Computed values

We ran r2SCAN with HSE06 band edges on substitutional vanadium on the Cd site in Cd₄BeS₅ (I-4, #82) and found that its zero phonon line (hole capture at charge 0) is 1.89 eV, its relaxation energy (hole capture at charge 0) is 0.56 eV, its mean phonon energy (hole capture at charge 0) is 35 meV, its lower bound on the Huang Rhys factor (hole capture at charge 0) is 15.9, its classical barrier to nonradiative capture (hole capture at charge 0) is 0.80 eV and its emission peak if radiative (hole capture at charge 0) is 1.33 eV.
When Vac(S) in ordered MgSe₀.₇₅S₀.₂₅ (Pmn2₁, #31) is calculated with r2SCAN+rVV10 with HSE06 band edges (remark: further charges may be stable), the zero phonon line (electron capture at charge +1) is 1.95 eV, the relaxation energy (electron capture at charge +1) is 1.17 eV, the emission peak if radiative (electron capture at charge +1) is 0.78 eV and the emission width at 300 K (electron capture at charge +1) is 0.59 eV.
We ran r2SCAN with HSE06 band edges on Si vacancy in PtSi3P2 (P1) (site 1a at 0.2 0.74 0.84) (remark: further charges may be stable) and found that its zero phonon line (electron capture at charge 0) is 0.57 eV, its relaxation energy (electron capture at charge 0) is 0.15 eV, its mean phonon energy (electron capture at charge 0) is 34 meV, its lower bound on the Huang Rhys factor (electron capture at charge 0) is 4.3, its classical barrier to nonradiative capture (electron capture at charge 0) is 0.30 eV and its emission peak if radiative (electron capture at charge 0) is 0.42 eV.
We ran r2SCAN with HSE06 band edges on Taᵢ in monoclinic lanthanum orthotantalate (P2₁/c, #14) (remark: further charges may be stable) and found that its zero phonon line (hole capture at charge +3) is 3.84 eV, its relaxation energy (hole capture at charge +3) is 1.29 eV, its emission peak if radiative (hole capture at charge +3) is 2.55 eV and its emission width at 300 K (hole capture at charge +3) is 0.69 eV.